Calculated properties

Q: What does r²SCAN give for a (110) slab of cubic BiSnIn (#216) (7.8 Å film)?
A: The average nearest-neighbour interatomic distance is 3.097 angstrom, the distance between the top and bottom atomic planes of the slab is 5.462 angstrom and the minimum atomic pair distance r$_{min}$ is 3.022 angstrom.

Q: What does r²SCAN give for a (111) slab of cubic WNb (#227) (14.8 Å film)?
A: The average nearest-neighbour interatomic distance is 2.700 angstrom, the distance between the top and bottom atomic planes of the slab is 13.56 angstrom and the minimum atomic pair distance r$_{min}$ is 2.607 angstrom.

Q: What does GGA-PBEsol give for the (11-20) surface of Ba2PtAl2 (R-3m) (8.6 Å film)?
A: The average nearest-neighbour interatomic distance is 2.801 angstrom, the distance between the top and bottom atomic planes of the slab is 7.495 angstrom and the minimum atomic pair distance r$_{min}$ is 2.497 angstrom.

Task: estimate the GGA-PBEsol result for rhombohedral ZrNa$_{2}$SeO$_{6}$ (#148) (on the lattice of Na2ZrTeO6).
Answer: average nearest-neighbour interatomic distance 2.011 angstrom and average nearest-neighbor distance at the 6-coordinate Se site 1.836 angstrom

Q: What does r²SCAN give for Mo5Ge3 (I4/mcm) (+1.5% shear strain between [100] and [001])?
A: The average nearest-neighbour interatomic distance is 2.556 angstrom, the minimum distance from Ge to its nearest neighbors is 2.479 angstrom and the maximum first-shell bond length around germanium is 2.832 angstrom.

Task: estimate the r²SCAN result for a (110) slab of orthorhombic Cu$_{4}$Co$_{3}$ (#44) (10.1 Å film).
Answer: average nearest-neighbour interatomic distance 2.439 angstrom, distance between the top and bottom atomic planes of the slab 8.265 angstrom and minimum atomic pair distance r$_{min}$ 2.369 angstrom

Q: What does r²SCAN give for the (110) surface of MgZrRhZn (F-43m) (4.5 Å film)?
A: The average nearest-neighbour interatomic distance is 2.607 angstrom, the distance between the top and bottom atomic planes of the slab is 2.595 angstrom and the minimum atomic pair distance r$_{min}$ is 2.538 angstrom.

Q: What does r²SCAN+rVV10 give for ScGeSbSe4 (R3m) (+1.6% biaxial strain in the (0001) plane, other dimensions held)?
A: The average nearest-neighbour interatomic distance is 2.704 angstrom, the minimum distance from Sb to its nearest neighbors is 2.756 angstrom and the maximum first-shell bond length around antimony is 3.081 angstrom.

Q: What does r²SCAN give for YTi2N3 (I4/mmm) (on the lattice of YZr2N3)?
A: The average nearest-neighbour interatomic distance is 2.124 angstrom and the average nearest-neighbor distance at the 6-coordinate Ti site is 2.312 angstrom.

Task: estimate the r²SCAN result for a (110) slab of orthorhombic AuRbCsP (#40) (12.2 Å film).
Answer: average nearest-neighbour interatomic distance 2.909 angstrom, distance between the top and bottom atomic planes of the slab 13.61 angstrom and minimum atomic pair distance r$_{min}$ 2.337 angstrom

Task: estimate the r²SCAN+rVV10 result for an atomically thin sheet of FeCoTe₄ (P2/m, monoclinic) (2-layer stack).
Answer: average nearest-neighbour interatomic distance 2.546 angstrom, thickness excluding van der Waals radii 8.634 angstrom and avg. interlayer spacing 5.758 angstrom